Zr2V4Co3C3 in C2/c was studied in r2SCAN, where its states at the Fermi level per eV per atom of its element (Zr 4d) equals 0.38, its states at the Fermi level per eV per atom of its element (V 3d) equals 0.60, its states at the Fermi level per eV per atom of its element (Co 3d) equals 0.40 and its states at the Fermi level per eV per atom of its element (C 2p) equals 0.063.
Within r2SCAN, Y6In5Ga in Cmmm is found to have a states at the Fermi level per eV per atom of its element (Y 4d) of 0.64, a states at the Fermi level per eV per atom of its element (In 5s) of 0.052, a states at the Fermi level per eV per atom of its element (In 5p) of 0.20, a states at the Fermi level per eV per atom of its element (Ga 4s) of 0.068 and a states at the Fermi level per eV per atom of its element (Ga 4p) of 0.22.
Within r2SCAN, Sr2AgGa in P21/m is found to have a states at the Fermi level per eV per atom of its element (Sr 4d) of 0.43, a states at the Fermi level per eV per atom of its element (Ag 4d) of 0.050, a states at the Fermi level per eV per atom of its element (Ga 4s) of 0.020 and a states at the Fermi level per eV per atom of its element (Ga 4p) of 0.97.
AgPt(PO4)2 in P-1 was studied in r2SCAN, where its states at the Fermi level per eV per atom of its element (Ag 4d) equals 0.60, its states at the Fermi level per eV per atom of its element (Pt 5d) equals 0.56, its states at the Fermi level per eV per atom of its element (P 3p) equals 0.010 and its states at the Fermi level per eV per atom of its element (O 2p) equals 0.23.
AgZnGa6 in C2/m was studied in r2SCAN, where its states at the Fermi level per eV per atom of its element (Ag 4d) equals 0.058, its states at the Fermi level per eV per atom of its element (Zn 3d) equals 0.014, its states at the Fermi level per eV per atom of its element (Ga 4s) equals 0.076 and its states at the Fermi level per eV per atom of its element (Ga 4p) equals 0.30.
Within r2SCAN, TiP4 in C2/c is found to have a states at the Fermi level per eV per atom of its element (Ti 3d) of 1.20 and a states at the Fermi level per eV per atom of its element (P 3p) of 0.10.
Rh7Ga3 in C2/m was studied in r2SCAN, where its states at the Fermi level per eV per atom of its element (Rh 4d) equals 0.81, its states at the Fermi level per eV per atom of its element (Ga 4s) equals 0.047 and its states at the Fermi level per eV per atom of its element (Ga 4p) equals 0.10.
La2Fe4Co13 in R3m was studied in r2SCAN, where its states at the Fermi level per eV per atom of its element (La 5d) equals 0.50, its states at the Fermi level per eV per atom of its element (La 4f) equals 0.076, its states at the Fermi level per eV per atom of its element (Fe 3d) equals 0.42 and its states at the Fermi level per eV per atom of its element (Co 3d) equals 0.81.
Within r2SCAN, Ti3VCo2 in P4/mmm is found to have a states at the Fermi level per eV per atom of its element (Ti 3d) of 0.94, a states at the Fermi level per eV per atom of its element (V 3d) of 1.26 and a states at the Fermi level per eV per atom of its element (Co 3d) of 0.26.
Within r2SCAN, MgTaIr2 in Pmmm is found to have a states at the Fermi level per eV per atom of its element (Ta 5d) of 0.84 and a states at the Fermi level per eV per atom of its element (Ir 5d) of 0.34.
Within r2SCAN, Pd6AlSb2 in P-62m is found to have a states at the Fermi level per eV per atom of its element (Pd 4d) of 0.11, a states at the Fermi level per eV per atom of its element (Al 3p) of 0.11, a states at the Fermi level per eV per atom of its element (Sb 5s) of 0.068 and a states at the Fermi level per eV per atom of its element (Sb 5p) of 0.25.
Within r2SCAN, BaAg6Sn2 in P4/mmm is found to have a states at the Fermi level per eV per atom of its element (Ba 5d) of 0.36, a states at the Fermi level per eV per atom of its element (Ag 4d) of 0.043, a states at the Fermi level per eV per atom of its element (Sn 5s) of 0.056 and a states at the Fermi level per eV per atom of its element (Sn 5p) of 0.49.
Within r2SCAN, FePt2Cu in P4/mmm is found to have a states at the Fermi level per eV per atom of its element (Fe 3d) of 0.45, a states at the Fermi level per eV per atom of its element (Pt 5d) of 0.16 and a states at the Fermi level per eV per atom of its element (Cu 3d) of 0.099.
CaLaNi2In4 in Amm2 was studied in r2SCAN, where its states at the Fermi level per eV per atom of its element (Ca 3d) equals 0.32, its states at the Fermi level per eV per atom of its element (La 5d) equals 0.91, its states at the Fermi level per eV per atom of its element (La 4f) equals 0.067, its states at the Fermi level per eV per atom of its element (Ni 3d) equals 0.34, its states at the Fermi level per eV per atom of its element (In 5s) equals 0.056 and its states at the Fermi level per eV per atom of its element (In 5p) equals 0.40.
La5Zn4Sn in P4/mmm was studied in r2SCAN, where its states at the Fermi level per eV per atom of its element (La 5d) equals 1.09, its states at the Fermi level per eV per atom of its element (La 4f) equals 0.11, its states at the Fermi level per eV per atom of its element (Zn 3d) equals 0.015, its states at the Fermi level per eV per atom of its element (Sn 5s) equals 0.041 and its states at the Fermi level per eV per atom of its element (Sn 5p) equals 0.35.
Y3Pd2Ga4 in C2/m was studied in r2SCAN, where its states at the Fermi level per eV per atom of its element (Y 4d) equals 0.71, its states at the Fermi level per eV per atom of its element (Pd 4d) equals 0.21, its states at the Fermi level per eV per atom of its element (Ga 4s) equals 0.025 and its states at the Fermi level per eV per atom of its element (Ga 4p) equals 0.37.
BaRhPtIn2 in P4/nmm was studied in r2SCAN, where its states at the Fermi level per eV per atom of its element (Ba 5d) equals 0.39, its states at the Fermi level per eV per atom of its element (Rh 4d) equals 0.29, its states at the Fermi level per eV per atom of its element (Pt 5d) equals 0.25, its states at the Fermi level per eV per atom of its element (In 5s) equals 0.073 and its states at the Fermi level per eV per atom of its element (In 5p) equals 0.48.
Within r2SCAN, ScCuZn in P-6m2 is found to have a states at the Fermi level per eV per atom of its element (Sc 3d) of 0.90, a states at the Fermi level per eV per atom of its element (Cu 3d) of 0.083 and a states at the Fermi level per eV per atom of its element (Zn 3d) of 0.010.
Within r2SCAN, ZrCu2Zn3 in P6/mmm is found to have a states at the Fermi level per eV per atom of its element (Zr 4d) of 0.82, a states at the Fermi level per eV per atom of its element (Cu 3d) of 0.080 and a states at the Fermi level per eV per atom of its element (Zn 3d) of 0.007.